DFT results

CeYO2Te in I4mm; hybrid DFT (HSE06); computed minimum direct energy gap 2.55 eV
TiSi2C3 in P3m1; DFT-PBEsol; lowest zone-centre optic mode frequency (negative when imaginary) 128.6 cm^-1
Mg2InN in P-3m1; DFT (r2SCAN); magnetic moment per atom 0.00 μ_B/atom
YRhSbO in P4/nmm; DFT (r2SCAN); occupation n_5p per Sb atom 3.4; antimony 5p band centre (filled states only, Fermi level at zero) -4.07 eV; occupation n_2p per O atom 4.9; oxygen 2p band centre (filled states only, Fermi level at zero) -5.24 eV
YCo2SiB in I4mm; DFT (r2SCAN); partial DOS of Y 4d states at EF per eV and Y atom 0.55; partial DOS of Co 3d states at EF per eV and Co atom 0.46; partial DOS of Si 3p states at EF per eV and Si atom 0.22; partial DOS of B 2p states at EF per eV and B atom 0.11
BaCa2(CO3)2F2 in Cmcm; DFT (r2SCAN); me* 1.80 m₀
cubic scandium(III) oxide, r2SCAN-optimized structure; PBE0; computed Eg 6.45 eV [observed: band gap = 6.0 eV (cubic)]
CaCu6Sb2 in P4/mmm; DFT (r2SCAN); electric field gradient (EFG) Vzz at calcium nuclei 0.59 ×10²¹ V/m²; EFG asymmetry (Ca) 0.00; absolute value of the nuclear quadrupole coupling constant of calcium 0.584 MHz; highest Ca NQR frequency 0.125 MHz; electric field gradient (EFG) Vzz at antimony nuclei 18.8 ×10²¹ V/m²; EFG asymmetry (Sb) 0.00
PZT 75/25 in Cm; DFT (r2SCAN); 44 component of the elastic stiffness tensor in Voigt notation 60.4 GPa; 55 component of the elastic stiffness tensor in Voigt notation 68.5 GPa; 66 component of the elastic stiffness tensor in Voigt notation 36.1 GPa; 15 component of the elastic stiffness tensor in Voigt notation 8.1 GPa; 25 component of the elastic stiffness tensor in Voigt notation 10.7 GPa; 35 component of the elastic stiffness tensor in Voigt notation 21.4 GPa
CuSnO2 in C2/m, (010) in-plane biaxial strain of -1.5%; HSE12; magnetic moment per atom 0.00 μ_B/atom
SnGeSi4N8 in Pm; WC (remark: doubtful: it includes the strain energy of another functional's geometry); mixing energy relative to GeSi2N4 and SnSi2N4 in the P21/m structure 20.11 meV per atom
Cd4Be3Si3O12Te in P-43n; DFT (r2SCAN); shortest Be–O bond length 1.63 Å; shortest Si–O bond length 1.63 Å; shortest Cd–O bond length 2.22 Å; shortest Cd–Te bond length 2.76 Å
tin(IV) sulfide in Fd-3m; hybrid DFT (HSE06); computed Eg 2.15 eV [observed: SnS2 (hexagonal, P-3m1): band gap = 2.3 eV]
Ba3La4O9 in R3; DFT (r2SCAN); me* (DOS) 0.68 m₀; NC (300 K) 1.4e+19 cm⁻³; energy offset of the second conduction band from the first 1.04 eV; hole effective mass mh* 3.7 m₀; hole DOS mass mdh 4.2 m₀; valence-band effective DOS at 300 K 2.2e+20 cm⁻³
Hf3ZrS7Se in P3m1; rev-vdW-DF2; median of the energy distribution of optical transitions 3.403 eV; direction-averaged hole mass mh (harmonic mean) 0.312 m₀
Y2ScInC in P4/mmm; DFT (r2SCAN); imaginary dielectric function ε2 (interband only) at 0.5 eV 22; imaginary dielectric function ε2 (interband only) at 0.75 eV 17; imaginary dielectric function ε2 (interband only) at 1 eV 15; imaginary dielectric function ε2 (interband only) at 1.25 eV 14; imaginary dielectric function ε2 (interband only) at 1.5 eV 14; imaginary dielectric function ε2 (interband only) at 2 eV 20
Tl2HgSnS4 in I-42m; r²SCAN+rVV10; occupation n_6s per Tl atom 1.8; thallium 6s band centre (filled states only, valence band top at zero) -4.43 eV; occupation n_6p per Tl atom 1.0; occupation n_5d per Hg atom 10; mercury 5d band centre (filled states only, valence band top at zero) -6.67 eV; occupation n_5s per Sn atom 1.2
Hf4CuP(101) surface in P4/mcc, 4.0 Å thick; BEEF-vdW; density of states N(E) averaged over approximately EF ± 0.2 eV 0.953 states/eV per atom
RbKIn2Te4 in I422; r²SCAN+rVV10; formation energy -0.89 eV per atom
LiSr4Si4N8F in P4nc; DFT (r2SCAN); formation energy -1.61 eV per atom
Sc6NiSn2 in P-62m; DFT (r2SCAN); Curie temperature 384 K; magnetic transition temperature (MFA) 492 K; Curie-Weiss temperature θCW 492 K; magnon bandwidth W 276 meV
CuAl in Cm; DFT (r2SCAN); 46 component of the elastic stiffness tensor in Voigt notation 8.7 GPa
V2RhGa in I4/mmm, Zn on the Ga site, substituted fraction x = 1/8; vdW-DF-C09 (remark: doubtful: it includes the strain energy of another functional's geometry); energy of substitution 0.46 eV
Pd5SnGe in P4/mmm; DFT (r2SCAN); bulk resistivity at room temperature 12.3 uOhm cm